Calculations on InGa5N6 (Cm) (+3% uniaxial strain along [001]) with DFT (r2SCAN) yield a harmonic mean of the directional hole effective masses of 0.427 m_0, an E(ε) − E(0) of 10.48 meV/atom and a uniaxial tensile stress (negative in compression) of 9.435 GPa.
With DFT (PBEsol), we obtain for Sc2AlN3 (#139) a stiffness matrix element C33 of 408.9 GPa, a stiffness matrix element C44 of 182.9 GPa, a Poisson's ratio νH in the Hill approximation of 0.195, a speed of sound (longitudinal, polycrystalline) of 10.18 km/s, a polycrystalline shear wave velocity of 6.265 km/s and a Debye temperature (elastic) of 944.5 K.
With DFT (PBEsol), we obtain for Ti3NbC4 (#221) a volume of 10.2 Å^3/atom.
With VASP (PBEsol), we obtain for 10^17.5 cm⁻³ Zn-doped GaSe from growth at 700 °C and anion share 1 a decimal logarithm of the hole number density per cubic centimetre of 17.29 and a supersaturation of the dopant of -0.108 eV.
With PBE+D3(BJ), we obtain for beta-SiC (ε_biax = +1% in the (001) plane) a calculated direct gap Eg,dir of 4.753 eV. When unstrained SiC (cubic, F-43m) is measured, the smallest direct gap is 6.0 eV (300 K).
Calculations on AgReO4 (#63) (element: O) with DFT (r2SCAN) yield an average O 1s screening shift of 1.23 eV.
With DFT (PBEsol), we obtain for pyrite-type PtBi2 (Pa-3) a density of 13.41 g/cc and a total density of states (TDOS) at EF of 0.30 per eV per atom. When it is measured, the density is 13.526 g/cm³ (pyrite, 298 K).
With DFT (r2SCAN), we obtain for TlFe2Se2 (#63) (remark: the magnetic order is undecided) a magnetization M of 0.00 Bohr magnetons per atom.
With rev-vdW-DF2, we obtain for Hf5SbTe4 (#38) a calculated energy gap of 0.00 eV.
With PBE0@PBE, we obtain for InAl2N3 (#119) a calculated energy gap of 3.58 eV.
Calculations on CaMg3CdTe5 (#1) with HSEsol yield a calculated energy gap of 2.98 eV.
Calculations on the Ti2HfCN2 (110) surface (#139) (8.8-Å-thick slab) with DFT (PBE) yield a calculated energy gap of 0.00 eV.